Computed values

## 1T-PtTe₂
PBE+D3(BJ)-ATM results
density of states within about 0.2 eV of the Fermi energy: 0.433 states/eV per atom

## Ga2AlP3 in Imm2
DFT (PBEsol) results
min. optical phonon freq. at Γ (imag. as negative): 98.61 cm^-1
average κL at 300 K: 47.23 W/(m K)
isotropic average of the lattice thermal conductivity tensor at 300 K in the absence of isotopic disorder: 48.27 W/(m K)

## LiInSn intermetallic in P6₃mc
r2SCAN meta-GGA results
density ρ: 5.37 g/cm3
cohesive energy per atom: 2.68 eV/atom
DOS at EF: 0.07 per eV per atom

## In₂NO₂Cl₅ in Amm2
the Bethe-Salpeter equation (on r2SCAN's bands) results
S1 exciton binding energy (BSE): 3.086 eV
E(first bright exciton) − E(S1): 2345 meV
first bright exciton's total oscillator strength: 0.55 per nm³
oscillator strength of the first bright exciton along its strongest polarization direction: 1.6 per nm³
exciton singlet–triplet splitting: 1171.0 meV